According to r2SCAN+U, rhombohedral Ni2(BO3)(NO3) (R32, #155) has a cell volume V (hexagonal axes) of 285.0 Å³ and a number of formula units Z of 3.
According to r2SCAN+rVV10, scheelite-type BaMoO4 (I41/a) has a unit cell volume of 394.8 Å³, a number of atoms in the cell of 24 and a volume per atom of 16.45 Å³.
According to GGA-PBE, CaO2 (P6/mmm) has a volume of the unit cell (3 atoms) of 35.85 Å³ and a volume per atom of 11.95 Å³.
According to HSE06 hybrid DFT, orthorhombic Sc2Cu2Al (Immm, #71) has a unit-cell volume of 174.5 Å³ and a number of formula units Z of 2.
At the r2SCAN meta-GGA level, BP (Fm-3m) shows a unit cell volume (Z = 4) of 80.44 Å³.
According to GFN1-xTB (tight binding), monoclinic ordered InP0.5As0.5 (Cm, #8) has a volume of the unit cell (24 atoms) of 654.1 Å³ and a volume per atom of 27.25 Å³.
According to DFT-LDA, Pt4S7Te (R3m) has a unit cell volume (hexagonal axes, 36 atoms) of 739.9 Å³ and a volume per atom of 20.55 Å³.
According to PET-OMat-S (machine-learned potential), tetragonal La2RhCuSb4 (P-4m2, #115) has a unit cell volume (Z = 1) of 203.2 Å³ and a volume per atom of 25.40 Å³.
According to MS0, orthorhombic TaW3Mo4 (Pmmm, #47) has a cell volume V of 126.3 Å³ and a number of formula units Z of 1.
At the vdW-DF3-opt1 level, tetragonal Pt5SnP (P4/mmm, #123) shows a unit cell volume of 111.2 Å³ and a number of atoms in the cell of 7.
At the r2SCAN meta-GGA level, zinc-blende cupric oxide shows a unit cell volume (8 atoms) of 88.92 Å³ and a volume per atom of 11.11 Å³.
According to GGA-PBEsol, inverse Heusler Fe2CoGe has a volume of the conventional unit cell of 180.4 Å³ and a number of atoms in the cell of 16.
At the r2SCAN+U level, orthorhombic nickel molybdate (NiMoO4) (Cmcm, #63) shows a unit cell volume (24 atoms) of 304.3 Å³.
At the r2SCAN+rVV10 level, orthorhombic YbIn2Se4 (Cccm, #66) shows a conventional cell volume (Z = 4) of 747.6 Å³.
At the r2SCAN+U level, Ba2LaCu2CoO7 (Pmmm) shows a unit cell volume of 180.3 Å³ and a number of atoms in the cell of 13.
According to MACE-MPA-0 (machine-learned potential), rhombohedral Sn2Si3C4Ge (R3m, #160) has a cell volume V (hexagonal axes) of 444.3 Å³ and a number of formula units Z of 3.
At the vdW-DF-cx level, HfSb2 (P4/nmm) shows a cell volume V of 142.1 Å³ and a number of formula units Z of 2.
At the AM05 level, tetragonal Y4MgAg (P4/mmm, #123) shows a unit cell volume of 163.0 Å³ and a number of formula units Z of 1.
At the r2SCAN meta-GGA level, B2Al4N3As3 (P3m1) shows a volume of the conventional unit cell of 167.3 Å³ and a number of formula units Z of 1.
According to r2SCAN+D3(BJ)-ATM, Mg3ZnSi4O12 (C2) has a unit-cell volume (40 atoms) of 551.8 Å³.
According to RPBE, tetragonal K3NaSn3Se8 (P4/nbm, #125) has a cell volume (30 atoms) of 1080 Å³.
According to vdW-DF2, MgZnSSe (P3m1) has a volume of the conventional unit cell of 100.5 Å³, a number of formula units Z of 1 and a volume per atom of 25.12 Å³.
At the r2SCAN meta-GGA level, Al3Si (P21/m) shows a unit cell volume (32 atoms) of 549.4 Å³.
At the DFT-LDA level, SnBi2P2I2 (R3m) shows a unit cell volume (hexagonal axes) of 586.2 Å³ and a number of atoms in the cell of 21.